DFT results

Compound, Space group, Method, Spin-spiral energy gain over the lowest collinear state from the generalized Bloch theorem [meV per magnetic atom], Spin-spiral period length 2π/q via the generalized Bloch theorem (GBT) [Å]
Al2O4V, "Pmmn, #59", "LDA+U, by the generalised Bloch theorem", 3.8, 16